First-principles data

Rb₂CdF₄ (rubidium cadmium fluoride) (No. 139) was studied in r2SCAN+D3(BJ)-ATM, where its volume equals 19.1 Å³ per atom.

Mn₅Si (manganese silicide) (No. 123) was studied in r²SCAN, where its interband ε2 (3 eV) equals 15 and its interband ε2 (5 eV) equals 9.3.

Within SevenNet-l3i5 (machine-learned potential), the Ru-Pd-Ga compound Ru₃PdGa₄ (No. 166) is found to have a lowest optical phonon at the zone centre (negative if imaginary) of 81.93 cm⁻¹.

Ru3RhSn8 (P422) (+2% biaxial strain in the (100) plane) was studied in PBEsol, where its lowest optical phonon at the zone centre (negative if imaginary) equals 18.77 cm⁻¹.

Within r2SCAN+rVV10, CrTiSe₄ (chromium titanium selenide) (No. 10) is found to have a net magnetic moment of 0.41 μB per atom.

Within r2SCAN+rVV10 shifted to the HSE06 gap, Mg₃Ga₂Se₆ (magnesium gallium selenide) (No. 146) is found to have a theoretical onset above band gap of 0.28 eV, an onset of direct absorption at 10 per μm of 3.63 eV, a direct absorption at 589 nm of 0.00 per μm and an efficiency of an ideal solar cell 0.5 μm thick by direct absorption of 10.7 %.

Within optB88-vdW, Pd3Au4 (Immm) (remark: doubtful: it includes the strain energy of another functional's geometry) is found to have a formation energy of -0.08 eV per atom.

Within LDA, α-antimony telluride is found to have a formation energy of -0.12 eV per atom. In the lab, Sb2Te3 (R-3m) shows a formation enthalpy of -0.117 eV/atom (rhombohedral, 298 K).

Cr₂ZrTe₄ (chromium zirconium telluride) (No. 12) was studied in r2SCAN+rVV10, where its volume equals 26.3 Å³ per atom.

Within r²SCAN, MgNi₂P (magnesium nickel phosphide) (No. 62) is found to have a volume of 12.6 Å³ per atom.

the Ba-Mg-Au-Ga compound Ba₂MgAu₄Ga₃ (No. 115) was studied in r²SCAN, where its density equals 9.23 g/cm³.

Within PBEsol, the Ba-Rh compound Ba₂Rh₃ (No. 164) is found to have a density of 6.28 g/cm³, an energy above competing phases of 22 meV/atom and a states at Fermi level of 1.28 per eV per atom.